Computed values

r²SCAN+rVV10 run on Immm V3B4(001) on I41md NbP(001) finished: shortest distance across = 2.35 Å
r²SCAN+rVV10 run on Ta₂O₅(110) (C2/c)/Si(100) (Fd-3m) interface finished: shortest distance across = 1.66 Å, interface dipole = -0.912 eV